First-principles data

VTaSb$_4$ (space group Cm) / DFT-r2SCAN (remark: With all its spins parallel, the crystal lies 0.41 meV per spin above this order in r2SCAN, which is far less than in the model. So its spins don't follow the model, and none of these values can be relied on) / avg. spin mag. moment per V integration sphere: 0.53 Bohr magnetons